Calculated properties

[optB88-vdW] rhombohedral CdCl2 (R-3m): conventional cell volume (hexagonal axes, Z = 3) = 227.2 Å³
[r2SCAN+U] monoclinic Li8Mn3Ge4O15 (Cm): conventional cell volume (120 atoms) = 1349 Å³, volume per atom = 11.24 Å³
[r²SCAN] hexagonal MnPd3Ge2 (P-62m): conventional cell volume (Z = 3) = 274.1 Å³
[HSE] LaCu2GaGe (I4mm): conventional cell volume (10 atoms) = 184.8 Å³
[r²SCAN] LiCa3Ni4H12 (Im-3m): conventional cell volume = 327.6 Å³, number of formula units Z = 2, volume per atom = 8.190 Å³
[r2SCAN+D3(BJ)-ATM] monoclinic Nb2O5 (P21/m): conventional cell volume (14 atoms) = 176.3 Å³
[r2SCANh] zinc-blende GeSi: conventional cell volume = 169.5 Å³, number of atoms in the cell = 8
[r²SCAN] tetragonal CrMn2NiN (P-4m2): conventional cell volume (5 atoms) = 58.50 Å³
[r2SCAN+rVV10] monoclinic UTe2I2 (C2/m): conventional cell volume = 774.0 Å³, number of atoms in the cell = 20, volume per atom = 38.70 Å³
[r²SCAN] orthorhombic MgFeH4 (Cmcm): conventional cell volume = 168.5 Å³, number of atoms in the cell = 24
[r²SCAN] monoclinic Mg3V2O5 (C2/m): conventional cell volume (Z = 4) = 380.4 Å³, volume per atom = 9.510 Å³
[r²SCAN] orthorhombic Nb2IrCo5 (Amm2): conventional cell volume = 197.0 Å³, number of formula units Z = 2
[LDA] monoclinic Ag3Zn (C2/m): conventional cell volume (Z = 2) = 123.0 Å³, volume per atom = 15.38 Å³
[GGA-PBEsol] tetragonal Pb4CdS5 (I4/m): conventional cell volume = 490.9 Å³, number of formula units Z = 2, volume per atom = 24.54 Å³
[r2SCAN+SOC] monoclinic La3YLu2Se3S3 (Cm): conventional cell volume = 576.4 Å³, number of formula units Z = 2
[GGA-PBEsol] orthorhombic Ba5SrTi4O14 (Amm2): conventional cell volume = 660.6 Å³, number of formula units Z = 2
[GGA-PBEsol] monoclinic HfNb (C2/m): conventional cell volume (12 atoms) = 231.4 Å³
[PET-OMat-S (machine-learned potential)] trigonal Pb3Mg3SSe5 (P3m1): conventional cell volume (12 atoms) = 297.6 Å³, volume per atom = 24.80 Å³
[r²SCAN] monoclinic TiWPt2Si4 (P2/m): conventional cell volume (8 atoms) = 118.3 Å³
[HSE] orthorhombic TaPt2Al5 (Fmmm): conventional cell volume (32 atoms) = 490.3 Å³
[GGA-PBE] orthorhombic TmCr5Ga7 (Imm2): conventional cell volume = 389.5 Å³, number of formula units Z = 2, volume per atom = 14.98 Å³
[r2SCAN+rVV10] Ca4Mg2OsO4 (I4/mmm): conventional cell volume = 317.5 Å³, number of atoms in the cell = 22, volume per atom = 14.43 Å³
[GGA-PBEsol] rhombohedral NaLiTa2O6 (R3): conventional cell volume (hexagonal axes, 30 atoms) = 339.9 Å³, volume per atom = 11.33 Å³
[LDA] fcc Co (remark: doubtful): conventional cell volume (4 atoms) = 38.34 Å³, volume per atom = 9.585 Å³